| formula | system | method | band-edge frequency ratio f_upper/f_lower of the first phononic bandgap calculated with r2SCAN (1 if no gap exists) | DFT-r2SCAN zero point energy [meV per atom] | vibrational entropy S_vib at 298 K (r2SCAN) [J/(mol K)] | average vibrational frequency of Ag (r2SCAN) [1/cm] | silver mean force constant ⟨F⟩ calculated with r2SCAN [N/m] | single-axis r.m.s. atomic displacement √⟨u²⟩ of Ag at T = 0 K (r2SCAN meta-GGA) [Å] | lab value |
|---|---|---|---|---|---|---|---|---|---|
| chalcopyrite silver gallium selenide (AgGaSe2) | element: Ag | r2SCAN, harmonic | 1.06 | 25.6 | 164.0 | 72 | 47 | 0.0555 | standard entropy 159.6 J/(mol K) (298 K, EMF) |